First-principles data

Calculations on NiMn₂N₂ [I4/mmm] with HSE06 yield a calculated bandgap of 0.00 eV. With MACE-MPA-0 (machine-learned potential), we obtain for CdInSbS [Cm] a mean atomic volume of 31.2 Å³/atom. With GAM, we obtain for Tl₃NbO₄ [Imm2] (at 4 gigapascals) a mean electronic dielectric constant ε∞ of 5.648 and a long-wavelength index of refraction (isotropic average) of 2.377. With r2SCAN+D3(BJ), we obtain for CdGa2SnO6 [P-3m1] (remark: without LO-TO splitting) an ω_max(Γ) of 803 cm^-1. With RPBE, we obtain for yellow-phase cesium tin triiodide [Pnma] a ΔEf of -0.96 eV/atom. Calculations on CuCoS₂ [P2₁/m] with LDA yield a ΔEf of -0.43 eV/atom. With r2SCAN, we obtain for VPt₂S₆ [C2/m] (lattice parameters set to SnPt₂S₆ values) a calculated bandgap of 0.00 eV. With r2SCAN+rVV10 shifted to the HSE06 gap, we obtain for CsRb₂K₂P₄ [C2/m] a calculated absorption threshold measured from the band-gap energy of 0.36 eV, a direct absorption edge (α = 10 μm⁻¹) of 0.93 eV, an α_dir(589 nm) of 1.4 per μm and an ideal solar cell efficiency for a 0.5 μm thick absorber with direct absorption only of 13.8 %. With r2SCAN+rVV10, we obtain for C6H18HgMnN4Sb2Se5 [P-1] an avg. Bader vol. (Se) of 34.9 Å³. With r2SCAN+rVV10, we obtain for As₂O₂Cl₆ [P2₁/c] an electron DOS effective mass of 1.1 m₀, a Nc at room temperature of 2.9e+19 cm^-3, an energy difference between the first and second conduction bands of 0.21 eV, a hole effective mass mp* of 13 m₀, a DOS effective mass m*_DOS (holes) of 20 m₀ and an effective density of states for holes at room temperature of 2.3e+21 cm^-3. With r2SCAN+rVV10, we obtain for NH4SbF6 [C2/c] a magnitude of the Sb quadrupole coupling constant of 32.7 MHz and a frequency of the uppermost Sb NQR line of 9.10 MHz. With rSCAN, we obtain for TiSn2S3Se3 [P3m1] (on the lattice of ZrSn2S3Se3) a calculated bandgap of 0.62 eV. Calculations on CaHfZnSb₃ [P2₁/m] with r2SCAN+rVV10 yield a mean atomic volume of 26.2 Å³/atom. Calculations on TiCuAl [Cmcm] with r2SCAN yield a mean atomic volume of 14.3 Å³/atom. Calculations on Cu₅Zn₃ [Cmmm] with r2SCAN yield an absorption cross section per unit volume of a small sphere in water from 400 to 700 nm of 26 μm²/μm³ and an absorption cross section per unit volume of a small sphere in water from 700 to 1350 nm of 0.52 μm²/μm³. Calculations on La2Zn3Sn [Fmmm] with r2SCAN yield a N(EF) of 0.55 per eV per atom.